Computed values

Sc5Cu4Al (P4/mmm, tetragonal) | DFT (PBEsol) | conventional cell volume (Z = 1) 170.1 Å³
Sc2ON (I4_1/amd, tetragonal) | DFT (r2SCAN) | conventional cell volume (16 atoms) 178.4 Å³
Ti2BiSb3 (Fmm2, orthorhombic) | DFT (PBEsol) | conventional cell volume (Z = 4) 518.0 Å³
AlPH4Cl4 (Pnma) | r2SCAN+rVV10 | conventional cell volume 752.4 Å³ | number of formula units Z 4
SrBeAsP (P21/m) | DFT (r2SCAN) | conventional cell volume (Z = 2) 159.9 Å³
NaCaCl3 (R3c) | MACE-MPA-0 (machine-learned potential) | conventional cell volume (hexagonal axes) 822.4 Å³ | number of atoms in the cell 30 | volume per atom 27.41 Å³
Li4AlIrO6 (C2, monoclinic) | DFT (r2SCAN) | conventional cell volume 206.6 Å³ | number of atoms in the cell 24
Tl2CuVSe4 (Fddd, orthorhombic) | r2SCAN+rVV10 | conventional cell volume 1692 Å³ | number of atoms in the cell 64
La5Pd2Al (I4/mcm) | DFT (r2SCAN) | conventional cell volume (Z = 4) 928.6 Å³ | volume per atom 29.02 Å³
Heusler MgNi2In | DFT (r2SCAN) | conventional cell volume (16 atoms) 229.0 Å³
InAl2GaP2Bi2 (Amm2, orthorhombic) | DFT (r2SCAN) | conventional cell volume (16 atoms) 433.8 Å³
Ga5P4Bi (R3m, rhombohedral) | r2SCAN+SOC | conventional cell volume (hexagonal axes, 30 atoms) 669.2 Å³ | volume per atom 22.31 Å³
V3Pd6ZnCd2 (Cmmm, orthorhombic) | SevenNet-0 (machine-learned potential) (remark: doubtful: it relaxed to a cell whose proportions differ from the given one's by over 8%) | conventional cell volume (24 atoms) 373.3 Å³ | volume per atom 15.55 Å³
O3-lithium chromium oxide | DFT (PBEsol) (remark: not the ground state) | conventional cell volume (hexagonal axes, 12 atoms) 104.2 Å³ | volume per atom 8.682 Å³
Ag5BiS4 (Cmc2_1, orthorhombic) | r2SCAN+D4 | conventional cell volume 832.8 Å³ | number of formula units Z 4
Cs3CeAc3Se8 (R-3m) | r2SCAN+rVV10 | conventional cell volume (hexagonal axes, 45 atoms) 1780 Å³
Fe3Co2Al (P4/mmm) | EAM (force field) | conventional cell volume (6 atoms) 72.53 Å³
WAl3 (I4/mmm) | DFT (r2SCAN) | conventional cell volume 118.8 Å³ | number of formula units Z 2
Al3Pt (Pm-3m, cubic) | MACE-MPA-0 (machine-learned potential) | conventional cell volume (4 atoms) 59.01 Å³
VRh3Ga2 (P4/mmm) | SevenNet-l3i5 (machine-learned potential) | conventional cell volume (6 atoms) 84.60 Å³ | volume per atom 14.10 Å³
AgSb2Br12 (P-1, triclinic) | optB88-vdW | conventional cell volume 438.8 Å³ | number of formula units Z 1
InGaPAs (Cm, monoclinic) | PET-OMAD-S+D3(BJ) (machine-learned potential) | conventional cell volume 373.4 Å³ | number of atoms in the cell 16
lanthanum tritelluride (Cmcm, orthorhombic) | rev-vdW-DF2 | conventional cell volume 513.8 Å³ | number of atoms in the cell 16
AlB2-type hafnium diboride (P6/mmm, hexagonal) | PET-OMAD-S (machine-learned potential) | conventional cell volume 29.27 Å³ | number of formula units Z 1
CaMgAg (I4mm) | DFT-LDA | conventional cell volume 135.2 Å³ | number of formula units Z 2
Ti2Pt3 (Cmcm, orthorhombic) | DFT (r2SCAN) | conventional cell volume 312.6 Å³ | number of formula units Z 4
WC-type hafnium monosulfide | DFT-LDA | conventional cell volume 32.61 Å³ | number of formula units Z 1
La6BiO6(SeO3)2(OH)Se2 (P1) | DFT (r2SCAN) | conventional cell volume 437.8 Å³ | number of atoms in the cell 25
beta-CdTeO3 (Pnma) | r2SCANh | conventional cell volume 1203 Å³ | number of atoms in the cell 80
Ba6Zn2MnHfMo2O18 (Immm, orthorhombic) | r2SCAN+U | conventional cell volume 801.0 Å³ | number of formula units Z 2 | volume per atom 13.35 Å³
Ba3SrO3 (C2/m, monoclinic) | DFT (r2SCAN) | conventional cell volume (Z = 22) 4264 Å³
BaAu2HfSe4 (I222) | DFT (r2SCAN) | conventional cell volume (Z = 2) 466.8 Å³